compound & space group & system & theory & result \\
\hline
CaAg2Ga2 & P4/nmm & - & r²SCAN & mean Bader charge (Ca) 1.43 e; mean Bader charge (Ag) -0.66 e; mean Bader charge (Ga) -0.05 e \\
m-hafnium(IV) oxide & - & lutetium-for-hafnium substitution complexed with a scandium-for-hafnium substitution (Lu$_{\mathrm{Hf}}$–Sc$_{\mathrm{Hf}}$) & HSE06 & binding energy (positive if they attract) (Lu_Hf(0) + Sc_Hf(0) → Lu_Hf–Sc_Hf(0)) 0.68 eV; binding energy (positive if they attract) (Lu_Hf(-1) + Sc_Hf(-1) → Lu_Hf–Sc_Hf(-2)) -0.17 eV \\
SnGeTe$_{3}$ & P$\bar{3}$1m, #162 & temperature: 300 K & r2SCAN+rVV10 & frequency below which heat is carried in 100 nm grains (50%) 35 cm-1; frequency below which heat is carried in 100 nm grains (90%) 73 cm-1 \\
SnOsVLi & F$\bar{4}$3m, #216 & - & MS-PBEl & volume 14.7 Å³ per atom \\
ordered NpAs$_{0.5}$P$_{0.5}$ & P4/mmm, #123 & - & PBEsol & net moment 1.93 μB per atom \\
In$_{2}$Ag$_{6}$Mg$_{3}$ & C2/m, #12 & - & r²SCAN & states at the Fermi level 0.29 per eV per atom \\
Al6P5As & P-4m2 & +1.6% uniaxial strain along [001] & r²SCAN & volume 21.0 Å³ per atom \\
PbSr$_{4}$Cl$_{10}$ & I4/m, #87 & - & HSE06 & calculated least direct gap 5.86 eV; calculated band gap with spin-orbit coupling 4.73 eV; calculated least direct gap with spin-orbit coupling 4.91 eV \\